CaPbO3 in C2/m | r²SCAN | mean distance from the Ca site to its 6 nearest neighbours 2.402 Å